Within PET-OMat-S (machine-learned potential), the cobalt aluminum silicide Co2AlSi (No. 123) is found to have a conventional cell volume of 44.41 Å³ and a number of atoms in the cell of 4.
Within GGA-PBEsol, the nickel copper antimonide Ni5CuSb2 (No. 166) is found to have a unit-cell volume (hexagonal axes) of 303.8 Å³ and a number of formula units Z of 3.
the Li-Ta-Ir compound LiTaIr2 (No. 225) was studied in r²SCAN, where its unit cell volume (16 atoms) equals 228.8 Å³ and its volume per atom equals 14.30 Å³.
Within PET-OMat-S (machine-learned potential), the titanium niobium silicide TiNbSi4 (No. 38) is found to have a volume of the unit cell of 176.7 Å³, a number of atoms in the cell of 12 and a volume per atom of 14.72 Å³.